Computed values

* Ru2NiCu (R-3m): PET-OMat-S (machine-learned potential) unit cell volume (hexagonal axes, 12 atoms) 153.1 Å³
* InAl3PSb3 (Pmm2): hybrid DFT (HSE06) unit cell volume 225.0 Å³, number of formula units Z 1
* HfPtS2Se2 (P-3m1): DFT (LDA) unit cell volume 125.3 Å³, number of formula units Z 1, volume per atom 20.88 Å³
* C5H7BrO2Pd (P-1): r²SCAN+rVV10 unit cell volume (32 atoms) 348.2 Å³, volume per atom 10.88 Å³